Computed values

crystal, space group, method, result
ZrTa3V8, P3m1, r2SCAN meta-GGA, states at the Fermi level 1.16 per eV per atom
Fe3Ti2SiO10, P1, r²SCAN+U, density 3.89 g/cm³; energy above competing phases 91 meV/atom